r2SCAN+U run on Fe2OF4 (Ima2) finished: calculated direct band gap = 1.70 eV